DFT results

| compound | theory | remark | theoretical band gap (tail states included) [eV] |
|---|---|---|---|
| SiO2-La2O3-SrO-TiO2 glass (20.7 mol% SrO, 14.9 mol% La2O3 and 11.5 mol% TiO2, balance SiO2) | HSE06 | a learned potential made the glass | 5.027 |
| SiO2-Al2O3-La2O3-Y2O3 glass (19.9 mol% Al2O3, 14.7 mol% La2O3 and 12.5 mol% Y2O3, balance SiO2) | HSE06 | a learned potential made the glass | 5.654 |
| Si0.95Al0.05O1.975 glass | HSE06 | a learned potential made the glass | 6.450 |
| Al2O3-SiO2-TiO2 glass (30.2 mol% SiO2 and 11.1 mol% TiO2, balance Al2O3) | HSE06 | a learned potential made the glass | 4.298 |
| amorphous Si47Y41Al12 oxynitride with 37% N | HSE06 | a learned potential made the glass | 4.360 |
| Si0.58Y0.42OxNy glass (N/(N+O) = 0.27) | HSE06 | a learned potential made the glass | 4.547 |